DFT results

Task: estimate the r2SCAN result for orthorhombic CoFe2B2 [Immm, No. 71].
Answer: nearest-neighbour spacing d(B–B) 1.76 Å, minimum Co–B interatomic distance 2.01 Å and minimum Fe–B interatomic distance 2.20 Å

Task: estimate the r²SCAN+rVV10 result for orthorhombic ordered Hf0.25Zr0.75Bi [Pmmn, No. 59].
Answer: optical absorption per unit volume of a small spherical particle in water between 400 and 700 nm 13 μm²/μm³ and optical absorption per unit volume of a small spherical particle in water between 700 and 1350 nm 5.5 μm²/μm³

Task: estimate the r²SCAN+U result for GaV3O8 [Cm].
Answer: formation enthalpy -2.33 eV/atom

Q: What does r2SCAN give for cubic Co3TiB [Pm-3m, No. 221] (same cell size and shape as ZrCo3B) (remark: doubtful)?
A: The computed bandgap is 0.00 eV.